Computed values

r2SCAN predicts that Ir1 Ni3 Y2 in R-3m (with the lattice vectors of Sc2IrNi3) (remark: doubtful) has a Drude ħω_p (rms average over x, y and z) of 4.120 eV, a ħω_p,ab of 4.159 eV and a free-carrier plasma energy in the c direction of 4.040 eV.